Simulation summary

Compound; Symmetry; experiment; Theory; Result
CaCo(PO4)2; C2/m; -; r2SCAN+U; "mean atoms-in-molecules (AIM) basin volume for Ca 12.2 Å^3; mean atoms-in-molecules (AIM) basin volume for Co 7.4 Å^3; mean atoms-in-molecules (AIM) basin volume for P 2.8 Å^3; mean atoms-in-molecules (AIM) basin volume for O 14.8 Å^3"
LaCu5; F-43m; LaCu5 (Haucke compound, P6/mmm): Debye temperature = 258.9 K (polycrystal, calorimetric, low-temperature calorimetry); PBEsol; "Poisson's ratio from the Hill-averaged bulk and shear moduli 0.371; vL (polycrystal) 4.290 km/s; transverse acoustic velocity vT in polycrystalline form 1.946 km/s; Debye characteristic temperature from elastic data 266.0 K"